Computed values

crystal	symmetry	method	result
monoclinic GeN₂OSi	P2₁	MACE-MPA-0 (machine-learned potential)	conventional cell volume (Z = 2) 132.3 Å³; volume per atom 13.23 Å³
PbCdI4	P2/m	rev-vdW-DF2	unit cell volume 235.3 Å³; number of formula units Z 1
SrB2O4	Cccm	PBEsol	unit cell volume 299.0 Å³; number of formula units Z 4; volume per atom 10.68 Å³
TaGe2	P6222	HSE06	unit cell volume (9 atoms) 143.6 Å³